{"formula": "Rb2KVI6", "sg": "R-3, rhombohedral", "xc": "r2SCAN+U+rVV10", "Curie transition temperature [K]": 3.7, "mean-field ordering temperature [K]": 5.1, "asymptotic Curie temperature [K]": 5.1, "spin-wave bandwidth [meV]": 2.4}
{"formula": "Mn3CrO6", "sg": "R-3", "xc": "r2SCAN+U", "Curie transition temperature [K]": 159, "mean-field ordering temperature [K]": 219, "asymptotic Curie temperature [K]": 199, "spin-wave bandwidth [meV]": 65, "spin stiffness D [meV Å²]": 42, "micromagnetic exchange constant [pJ/m]": 2.5}
{"formula": "CrTeBr", "sg": "P3m1, trigonal", "xc": "r2SCAN+rVV10", "Curie transition temperature [K]": 182, "mean-field ordering temperature [K]": 421, "asymptotic Curie temperature [K]": 421, "spin-wave bandwidth [meV]": 120, "spin stiffness D [meV Å²]": 53, "micromagnetic exchange constant [pJ/m]": 0.80}
{"formula": "NbVO4", "sg": "C2221, orthorhombic", "xc": "r2SCAN+U", "Curie transition temperature [K]": 127, "mean-field ordering temperature [K]": 208, "asymptotic Curie temperature [K]": 208, "spin-wave bandwidth [meV]": 102, "spin stiffness D [meV Å²]": 107, "micromagnetic exchange constant [pJ/m]": 1.2}